Calculated properties

We ran SevenNet-l3i5 (machine-learned potential) on orthorhombic SrCaNb₂O₆ (Imm2) and found that its volume of the conventional unit cell is 263.9 Å³, its number of formula units Z is 2 and its volume per atom is 13.19 Å³.
We ran r2SCAN meta-GGA on Ti2ZnGa (P4/mmm) and found that its volume of the conventional unit cell (Z = 1) is 62.08 Å³.
When orthorhombic CoZrSi₂ (Pmn2₁) is calculated with GGA-PBE, the volume of the conventional unit cell (8 atoms) is 114.4 Å³.
When orthorhombic RhSn₄ (Ccce) is calculated with GGA-PBEsol, the volume of the conventional unit cell is 454.5 Å³, the number of formula units Z is 4 and the volume per atom is 22.73 Å³.
We ran PET-OMat-S (machine-learned potential) on MoNi (R-3m) and found that its volume of the conventional unit cell (hexagonal axes, 6 atoms) is 80.77 Å³.
When tetragonal CrSe (I4/mmm) is calculated with r2SCAN meta-GGA, the volume of the conventional unit cell is 183.7 Å³, the number of formula units Z is 4 and the volume per atom is 22.96 Å³.
When tetragonal V₂NiPd (P4/mmm) is calculated with r2SCAN meta-GGA, the volume of the conventional unit cell is 51.92 Å³ and the number of atoms in the cell is 4.
We ran GGA-PBEsol on trigonal Nb₄Ru₂Mo₃ (P-3m1) and found that its volume of the conventional unit cell is 142.3 Å³ and its number of atoms in the cell is 9.
When tetragonal HfNbPd (P4/nmm) is calculated with GGA-PBEsol, the volume of the conventional unit cell is 105.8 Å³ and the number of atoms in the cell is 6.
When hexagonal HfRuC (P-62m) is calculated with PET-OMAD-S (machine-learned potential), the volume of the conventional unit cell (9 atoms) is 109.6 Å³ and the volume per atom is 12.18 Å³.
When cubic MoNiSi (F-43m) is calculated with PET-OMat-S (machine-learned potential), the volume of the conventional unit cell is 174.3 Å³ and the number of atoms in the cell is 12.
We ran r2SCAN meta-GGA on tetragonal Po₂Te (P4/mmm) and found that its volume of the conventional unit cell is 107.0 Å³ and its number of atoms in the cell is 3.